DFT results

Calculations on La2NiO2 (No. 139) with GGA-PBEsol (remark: doubtful: the cell's symmetry or starting geometry may have kept it from a lower structure) yield a total magnetic moment of 0.49 μB per formula unit.
Calculations on Hf2Zr5NbN8 (No. 71) with r²SCAN (remark: the magnetic order is undecided) yield a total magnetic moment of 0.23 μB per formula unit.
Calculations on AuMnS2 (No. 166) with TASK yield a total magnetic moment of 3.74 μB per formula unit.
Calculations on CaRhCoP2 (No. 119) with r²SCAN (remark: other calculations of this phase find no net moment) yield a total magnetic moment of 1.03 μB per formula unit.
Calculations on LiLaCl4 (No. 88) with r2SCAN+rVV10 yield a total magnetic moment of 0.00 μB per formula unit.
Calculations on Cs2MoTlF6 (Fm-3m) with HSE06@PBE yield a total magnetic moment of 3.0 μB per formula unit.
With r²SCAN, we obtain for Ti7Pd11In2 (P4/mmm) a total magnetic moment of 0.00 μB per formula unit.
Calculations on B33 ZrNi with GGA-PBE yield a total magnetic moment of 0.00 μB per formula unit.
Calculations on YBi3 (No. 194) with r²SCAN yield a total magnetic moment of 0.00 μB per formula unit.
With r²SCAN, we obtain for Sc2MgHf (No. 160) a total magnetic moment of 0.00 μB per formula unit.
With r2SCAN+rVV10, we obtain for Sc8Te (I4/mmm) a total magnetic moment of 0.24 μB per formula unit.
Calculations on Co2TlSe2 (I4/mmm) with GGA-PBEsol (remark: other calculations of this phase find no net moment) yield a total magnetic moment of 1.63 μB per formula unit.